Computed values

r2SCAN+rVV10 with HSE06 band edges run on lead(100)/1L-PtTe₂ contact (remark: this method failed a lab check: a barrier's change between two contacts, against spectra) finished: n-SBH = 0.689 eV, p-SBH = -0.038 eV